| crystal | space group | functional | remark | magnetic moment [μB per formula unit] |
|---|---|---|---|---|
| gallium(III) arsenate | P4̄3n, no. 218 | HSE06 hybrid DFT | - | 0.00 |
| neptunium phosphide | P6₃/mmc, no. 194 | PBEsol+SOC | another spin order may be lower | 3.24 |
| Au-Pb compound AuPb₂ | P6₃mc, no. 186 | r²SCAN+rVV10 | - | 0.00 |
| chromium(III) vanadate | Cmmm, no. 65 | r2SCAN meta-GGA | - | 3.0 |
| wurtz-stannite Cu₂HgSiS₄ | - | r2SCAN meta-GGA | - | 0.00 |
| yttrium(III) nitride | P6₃/mmc, no. 194 | r²SCAN+rVV10 | - | 0.00 |
| Bi₂Se₂S | Pnma, no. 62 | r²SCAN+rVV10 | - | 0.00 |
| Sc-Nb-Mn-Fe compound ScNbMnFe | F4̄3m, no. 216 | DFT (PBEsol) | - | 0.42 |
| lithium hafnium tantalum nitride LiHf₂TaN₄ | P4/mmm, no. 123 | r2SCAN meta-GGA | - | 0.00 |
| sodium strontium yttrium selenide NaSr₂YSe₄ | Cmmm, no. 65 | r2SCAN meta-GGA | - | 0.00 |
| calcium lanthanum cobalt oxide CaLa₃Co₄O₁₂ | Im3̄, no. 204 | PBE+U | - | 7.0 |
| NaRh₂AsO₆ | C2/m, no. 12 | r2SCAN meta-GGA | - | 0.00 |
| Fe-Al compound Fe₃Al₂ | R3̄m, no. 166 | r2SCAN meta-GGA | - | 6.32 |
| MnSn₄Te₂Se₃ | Cm, no. 8 | DFT (PBEsol) | another spin order may be lower | 5.0 |
| Mg-Cu compound Mg₂Cu | I4/mcm, no. 140 | r2SCAN meta-GGA | - | 0.00 |
| scandium hafnium antimonide ScHfSb | I4/mmm, no. 139 | r2SCAN meta-GGA | - | 0.00 |